r2SCAN+SOC run on SrAu2PdGe [Imm2] finished: unit cell volume = 209.0 Å³, number of atoms in the cell = 10, volume per atom = 20.90 Å³
r2SCAN meta-GGA run on pentacopper silicide (Cu5Si) [Amm2] finished: volume of the unit cell = 139.6 Å³, number of atoms in the cell = 12
SevenNet-l3i5 (machine-learned potential) run on TiNiFe2Ir2Al2 [P-4m2] (remark: not the ground state) finished: unit cell volume (8 atoms) = 103.8 Å³
MEAM (force field) run on alpha-zirconium [P63/mmc] finished: conventional cell volume (2 atoms) = 46.33 Å³
DFT (PBEsol) run on MgHgZn3Se5 [R3m] finished: unit cell volume (hexagonal axes) = 730.0 Å³, number of formula units Z = 3, volume per atom = 24.33 Å³
r2SCAN meta-GGA run on iridium(VI) oxide (IrO3) [Pnna] finished: volume of the unit cell = 205.9 Å³, number of atoms in the cell = 16
HSEsol run on NbCo3Al2 [P4/mmm] finished: volume of the unit cell = 70.14 Å³, number of atoms in the cell = 6
r2SCAN meta-GGA run on ScPd3 [P63/mmc] finished: unit cell volume (Z = 2) = 126.3 Å³, volume per atom = 15.79 Å³
DFT (PBEsol) run on BaSr3Sn2O8 [Cm] finished: cell volume = 425.6 Å³, number of atoms in the cell = 28
DFT-LDA run on Mg2Zn3Se4Te [R3m] finished: cell volume V (hexagonal axes) = 736.3 Å³, number of atoms in the cell = 30
DFT (PBEsol) run on Zn3CdSeS2Te [Cm] finished: cell volume = 374.8 Å³, number of formula units Z = 2
r2SCAN meta-GGA run on LiCuAlGaSe4 [I-4] finished: unit-cell volume (Z = 2) = 357.2 Å³
HSE06 hybrid DFT run on YRhAuCu [Pmmm] finished: unit cell volume (4 atoms) = 67.84 Å³, volume per atom = 16.96 Å³
r2SCAN+rVV10 run on PdBi [Cmcm] finished: volume of the conventional unit cell = 169.0 Å³, number of formula units Z = 4
r2SCAN meta-GGA run on Ag6Zn6Bi [Immm] finished: conventional cell volume (Z = 2) = 437.3 Å³
DFT (PBEsol) run on SbGa4NAs4 [R3m] finished: unit cell volume (hexagonal axes) = 642.3 Å³, number of atoms in the cell = 30, volume per atom = 21.41 Å³